DFT results

Compound & Space group & Functional & Result \\
\hline
CuAlSiSe$_4$ & #16 & HSEsol & unit cell volume (7 atoms) 155.3 Å³; volume per atom 22.19 Å³ \\
Ga2Al2PSb3 & Amm2 & PET-OMat-S (machine-learned potential) & unit cell volume 442.8 Å³; number of formula units Z 2 \\
Mg$_2$RuGa$_3$ & #166 & DFT-HSE06 & unit cell volume (hexagonal axes, Z = 3) 297.0 Å³; volume per atom 16.50 Å³ \\
ordered ZnS$_{0.2}$Se$_{0.4}$Te$_{0.4}$ & #8 & DFT-r2SCAN & unit cell volume 484.9 Å³; number of atoms in the cell 20 \\
Ga4AlBN4BiSb & Cm & DFT-r2SCAN & unit cell volume 357.7 Å³; number of formula units Z 2; volume per atom 14.90 Å³ \\
Ba$_2$FePbO$_6$ & #123 & DFT-PBEsol & unit cell volume (10 atoms) 139.0 Å³ \\
LaTi$_3$NbN$_5$ & #36 & DFT-r2SCAN & unit cell volume 501.6 Å³; number of atoms in the cell 40 \\
zircon-type LuVO$_4$ & - & DFT-PBEsol & unit cell volume (24 atoms) 304.7 Å³ \\